At the HSE06 level, CdZn2SeTeS (space group Cm) shows a cell volume (24 atoms) of 617.7 Å³.
According to AM05, rock-salt lanthanum monosulphide has a unit cell volume (8 atoms) of 198.8 Å³.